DFT results

| crystal | symmetry | case | functional | remark | result |
|---|---|---|---|---|---|
| Tl2AgBrCl3 | Amm2 | - | r2SCAN+rVV10 | - | energy above hull 83 meV/atom; cohesive energy 2.76 eV/atom; density 5.38 g/cm³; formation energy with spin-orbit coupling -0.808 eV/atom |
| KNaS (potassium sodium sulfide) | Pnma, orthorhombic | sulfur self-interstitial | DD-RSH-CAM | further charges may be stable | transition level above valence band (+1/0) 0.50 eV; transition level below conduction band (+1/0) 4.39 eV; transition level above valence band (0/-2) 4.26 eV; transition level below conduction band (0/-2) 0.63 eV |